Formula & Space group & Method & Result \\
\hline
La2Ni3Zn14 & R-3m & r2SCAN & volume of the unit cell (hexagonal axes, Z = 3) 881.2 Å³ \\
Bi2 N1 Ti4 & I4/mmm & r2SCAN & unit-cell volume 258.7 Å³; number of formula units Z 2 \\